* Ca2PbGe2SiO9 [P-1]: DFT-r2SCAN unit cell volume 415.5 Å³, number of formula units Z 2
* Ce4CuPt3In2 [Amm2]: DFT-PBEsol unit cell volume 440.8 Å³, number of atoms in the cell 20